DFT results

YAgPd4Bi2 in P4/mmm
functional: r²SCAN
volume of the conventional unit cell (8 atoms): 157.6 Å³
volume per atom: 19.70 Å³

BeCdSe2 in Pmn21
functional: HISS+SOC
unit cell volume (8 atoms): 176.0 Å³

L12 Ni3Pt in Pm-3m
functional: AM05
unit cell volume: 46.39 Å³
number of formula units Z: 1
volume per atom: 11.60 Å³

Cu2CdHfSe4 in Ama2
functional: r²SCAN
unit-cell volume: 789.3 Å³
number of formula units Z: 4
volume per atom: 24.67 Å³

SbAl4BAs6 in P3m1
functional: PET-MAD-S 1.6 (machine-learned potential)
unit cell volume: 274.3 Å³
number of atoms in the cell: 12
volume per atom: 22.86 Å³

Na3CrV3S8 in R3m
functional: r²SCAN
unit cell volume (hexagonal axes, Z = 3): 839.2 Å³

AlYPd2 in P4/mmm
functional: r²SCAN+rVV10
unit-cell volume (Z = 1): 69.20 Å³

MnFe8Pt3 in Pmmm
functional: HSE
remark: not the ground state; doubtful: it relaxed to a cell whose proportions differ from the given one's by over 8%
cell volume (12 atoms): 166.5 Å³
volume per atom: 13.88 Å³

ThCr2Si2-type LaPd2As2
functional: HSEsol
cell volume V (Z = 2): 188.5 Å³
volume per atom: 18.85 Å³

CsH3F4 in R3c
functional: r²SCAN
unit-cell volume (hexagonal axes): 710.4 Å³
number of formula units Z: 6

Cs2Be2(SO4)3 in Imm2
functional: r²SCAN
unit cell volume (Z = 2): 655.9 Å³

GaAlN2 in P4/mmm
functional: GGA-PBEsol
unit-cell volume: 35.55 Å³
number of formula units Z: 1

rock-salt GeSe
functional: optB88-vdW
unit cell volume (Z = 4): 189.4 Å³

BaCN2 in R-3m
functional: r²SCAN
conventional cell volume (hexagonal axes, Z = 3): 245.6 Å³

K2HfH6 in P-62m
functional: r²SCAN
volume of the unit cell (Z = 1): 112.6 Å³
volume per atom: 12.51 Å³

ZnGeN2 in Pmc21
functional: r²SCAN
volume of the conventional unit cell: 90.56 Å³
number of formula units Z: 2